Simulation summary

Q: What does r2SCAN with HSE06 band edges give for a Mg atom occupying a La lattice site in LaBa2SbO6 (#148)?
A: The 300 K emission peak width (FWHM) for capture of a CBM electron by the 0 charge state is 0.65 eV.

Q: What does r2SCAN with HSE06 band edges give for a Mo atom occupying an As lattice site in zinc pyroarsenate (Zn2As2O7) (#15) (at (0.07, 0.48, 0.87), Wyckoff 8f)?
A: The emission FWHM at 300 K for hole capture in charge state 0 is 0.68 eV.

Q: What does r2SCAN with HSE06 band edges give for a F atom occupying an O lattice site in NdBa2SbO6 (#148)?
A: The emission FWHM at 300 K for hole capture in charge state -1 is 0.75 eV.

Q: What does r2SCAN with HSE06 band edges give for Ca vacancy in Ca2HfZrO6 (P21/c) (remark: further charges may be stable)?
A: The 300 K emission peak width (FWHM) for capture of a CBM electron by the -1 charge state is 0.69 eV.

Q: What does r2SCAN+rVV10 with HSE06 band edges give for a Nb atom occupying a Sn lattice site in 4H-tin(IV) sulfide?
A: The emission FWHM at 300 K for hole capture in charge state 0 is 0.30 eV.

Q: What does HSE06 hybrid DFT give for a vacant La site in rhombohedral LAO?
A: The 300 K emission peak width (FWHM) for capture of a CBM electron by the -2 charge state is 0.72 eV.

Q: What does r2SCAN with HSE06 band edges give for a Sn atom occupying a Bi lattice site in LuBiB2O6 (#148)?
A: The 300 K emission peak width (FWHM) for capture of a CBM electron by the 0 charge state is 0.78 eV.

Q: What does r2SCAN with HSE06 band edges give for a Ca-on-Ti antisite in layered perovskite Ti2Ca3O7?
A: The 300 K emission peak width (FWHM) for capture of a CBM electron by the -1 charge state is 0.61 eV.

Q: What does r2SCAN with HSE06 band edges give for O vacancy in SrGa12O19 (P63/mmc) (site 6h at 0.82 0.64 0.25) (remark: further charges may be stable; By its imaginary polar vibration the perfect crystal would distort at 0 K, and these numbers are for the undistorted form)?
A: The emission FWHM at 300 K for hole capture in charge state +1 is 0.63 eV.

Task: estimate the r2SCAN with HSE06 band edges result for a native O interstitial in silver ditungstate (Ag2W2O7) (#2).
Answer: 300 K emission peak width (FWHM) for capture of a CBM electron by the 0 charge state 0.48 eV

Q: What does r2SCAN with HSE06 band edges give for a vacant Sr site in ZrSr6O8 (#225)?
A: The 300 K emission peak width (FWHM) for capture of a CBM electron by the -1 charge state is 0.64 eV.

Q: What does r2SCAN+rVV10 with HSE06 band edges give for Cl on O's site in O1-NiO2 (P-3m1)?
A: The emission FWHM at 300 K for hole capture in charge state 0 is 0.29 eV.